Calculated properties

| Crystal | Space group | Case | Method | Remark | Surface energy [J m⁻²] |
|---|---|---|---|---|---|
| monoclinic Lu$_{2}$NiGe$_{6}$ | C2/m | (11$\bar{1}$) slab, non-spin-polarized | r²SCAN+rVV10 | - | 1.40 |
| cubic Sr$_{6}$Sn$_{2}$NF | Fm$\bar{3}$m | (111) slab | r²SCAN+rVV10 | may be polar | 0.80 |